With DFT-HSE06, we obtain for triclinic RhCu₂TeO₆ (#2) a calculated direct gap Eg^dir of 1.47 eV and a calculated band gap with SOC of 1.47 eV.
With SevenNet-0 (machine-learned potential), we obtain for triclinic Hg₂Zn₂SeS₃ (#1) (with the lattice vectors of Zn₂Cd₂SeS₃) a lowest optical-branch frequency at the BZ center (negative for an imaginary mode) of 22.96 cm^-1.
Calculations on RbK2TlBr6 (R3) with r2SCAN+rVV10 yield an in-plane electron effective mass m*ab of 1.4 m0 and an effective mass of electrons along the crystallographic c axis of 1.1 m0.
Calculations on triclinic C₁₄H₂₈CoNa₂O₂₀ (#2) with r2SCAN+U+rVV10 yield a 11 component of the elastic stiffness tensor in Voigt notation of 34.8 GPa, a 12 component of the elastic stiffness tensor in Voigt notation of 13.1 GPa, a 13 component of the elastic stiffness tensor in Voigt notation of 19.7 GPa, a 22 component of the elastic stiffness tensor in Voigt notation of 42.4 GPa, a 23 component of the elastic stiffness tensor in Voigt notation of 31.9 GPa and a 33 component of the elastic stiffness tensor in Voigt notation of 95.5 GPa.